DFT results

| Formula | Symmetry | Functional | Result |
|---|---|---|---|
| Cu2 Se1 Te2 Zr1 | C2/m, monoclinic | r2SCAN meta-GGA | states at the Fermi level per eV per atom of its element (Cu 3d) 0.007; states at the Fermi level per eV per atom of its element (Zr 4d) 0.075; states at the Fermi level per eV per atom of its element (Te 5s) 0.00; states at the Fermi level per eV per atom of its element (Te 5p) 0.023; states at the Fermi level per eV per atom of its element (Se 4p) 0.003 |
| Cs2 O12 Ru3 U1 | R-3m, rhombohedral | r2SCAN meta-GGA | states at the Fermi level per eV per atom of its element (U 6d) 0.014; states at the Fermi level per eV per atom of its element (U 5f) 0.10; states at the Fermi level per eV per atom of its element (Ru 4d) 0.50; states at the Fermi level per eV per atom of its element (O 2p) 0.18 |
| In3 Y2 Zn3 | Pmmm, orthorhombic | r2SCAN meta-GGA | states at the Fermi level per eV per atom of its element (Y 4d) 0.89; states at the Fermi level per eV per atom of its element (Zn 3d) 0.010; states at the Fermi level per eV per atom of its element (In 5s) 0.019; states at the Fermi level per eV per atom of its element (In 5p) 0.32 |
| Co2 Hf3 | C2/m, monoclinic | r2SCAN meta-GGA | states at the Fermi level per eV per atom of its element (Hf 5d) 0.67; states at the Fermi level per eV per atom of its element (Co 3d) 0.40 |
| Co2 Cu1 Y2 | C2/c, monoclinic | r2SCAN meta-GGA | states at the Fermi level per eV per atom of its element (Y 4d) 0.53; states at the Fermi level per eV per atom of its element (Co 3d) 0.42; states at the Fermi level per eV per atom of its element (Cu 3d) 0.084 |
| Ta2Nb3In | P4/mmm | r2SCAN meta-GGA | states at the Fermi level per eV per atom of its element (Ta 5d) 0.75; states at the Fermi level per eV per atom of its element (Nb 4d) 0.72; states at the Fermi level per eV per atom of its element (In 5s) 0.043; states at the Fermi level per eV per atom of its element (In 5p) 0.34 |
| Cu1 La2 Pd3 Sb4 | P-4m2, tetragonal | r2SCAN meta-GGA | states at the Fermi level per eV per atom of its element (La 5d) 0.43; states at the Fermi level per eV per atom of its element (La 4f) 0.11; states at the Fermi level per eV per atom of its element (Pd 4d) 0.21; states at the Fermi level per eV per atom of its element (Cu 3d) 0.088; states at the Fermi level per eV per atom of its element (Sb 5s) 0.030; states at the Fermi level per eV per atom of its element (Sb 5p) 0.29 |
| Fe1 Ru5 Zr6 | Immm, orthorhombic | r2SCAN meta-GGA | states at the Fermi level per eV per atom of its element (Zr 4d) 0.27; states at the Fermi level per eV per atom of its element (Fe 3d) 0.45; states at the Fermi level per eV per atom of its element (Ru 4d) 0.20 |
| Ba7 Bi1 O2 Sb2 | I4/mmm, tetragonal | r²SCAN+rVV10 | states at the Fermi level per eV per atom of its element (Ba 5d) 0.58; states at the Fermi level per eV per atom of its element (Bi 6s) 0.014; states at the Fermi level per eV per atom of its element (Bi 6p) 0.062; states at the Fermi level per eV per atom of its element (Sb 5s) 0.004; states at the Fermi level per eV per atom of its element (Sb 5p) 0.066; states at the Fermi level per eV per atom of its element (O 2p) 0.008 |
| Ga2 Pd2 Sr3 | Pbcm, orthorhombic | r2SCAN meta-GGA | states at the Fermi level per eV per atom of its element (Sr 4d) 0.42; states at the Fermi level per eV per atom of its element (Pd 4d) 0.17; states at the Fermi level per eV per atom of its element (Ga 4s) 0.022; states at the Fermi level per eV per atom of its element (Ga 4p) 1.03 |
| Co1 Ga1 La2 | Cmcm, orthorhombic | r2SCAN meta-GGA | states at the Fermi level per eV per atom of its element (La 5d) 0.52; states at the Fermi level per eV per atom of its element (La 4f) 0.083; states at the Fermi level per eV per atom of its element (Co 3d) 0.37; states at the Fermi level per eV per atom of its element (Ga 4s) 0.033; states at the Fermi level per eV per atom of its element (Ga 4p) 0.74 |
| As3 C3 Mo4 Zr2 | C2/c, monoclinic | r2SCAN meta-GGA | states at the Fermi level per eV per atom of its element (Zr 4d) 0.28; states at the Fermi level per eV per atom of its element (Mo 4d) 0.93; states at the Fermi level per eV per atom of its element (C 2p) 0.089; states at the Fermi level per eV per atom of its element (As 4s) 0.012; states at the Fermi level per eV per atom of its element (As 4p) 0.17 |
| Zn4 Zr1 | Fm-3m, cubic | r2SCAN meta-GGA | states at the Fermi level per eV per atom of its element (Zr 4d) 0.70; states at the Fermi level per eV per atom of its element (Zn 3d) 0.008 |
| Mg1 Sc1 Zr2 | P4mm, tetragonal | r2SCAN meta-GGA | states at the Fermi level per eV per atom of its element (Sc 3d) 1.15; states at the Fermi level per eV per atom of its element (Zr 4d) 1.21 |
| Ga2 Y3 Zn1 | P-3m1, trigonal | r2SCAN meta-GGA | states at the Fermi level per eV per atom of its element (Y 4d) 0.80; states at the Fermi level per eV per atom of its element (Zn 3d) 0.012; states at the Fermi level per eV per atom of its element (Ga 4s) 0.028; states at the Fermi level per eV per atom of its element (Ga 4p) 0.20 |
| Cr2 Hf1 S6 Sc1 | R3, rhombohedral | r2SCAN meta-GGA | states at the Fermi level per eV per atom of its element (Sc 3d) 0.12; states at the Fermi level per eV per atom of its element (Cr 3d) 0.95; states at the Fermi level per eV per atom of its element (Hf 5d) 0.27; states at the Fermi level per eV per atom of its element (S 3p) 0.14 |